Crystal	Symmetry	Theory	Mean interband ε2 from 800 to 2500 nm
Sr2Mg4Sn3Bi	P-4m2	r2SCAN meta-GGA	6.6